Computed values

Compound & Symmetry & Functional & Least Grüneisen parameter of a zone-centre line above 50 cm⁻¹ & Highest zone-centre line's Grüneisen parameter & Highest zone-centre line's slope with pressure [cm⁻¹ per GPa] & Highest vibration at Γ, without the longitudinal shift [cm⁻¹] & Highest Raman-active line's slope with pressure [cm⁻¹ per GPa] & Bulk modulus under hydrostatic pressure [GPa] \\
\hline
ZrPdGe & Pnma & DFT (r2SCAN) & 1.61 & 2.00 & 3.15 & 252 & 3.15 & 160 \\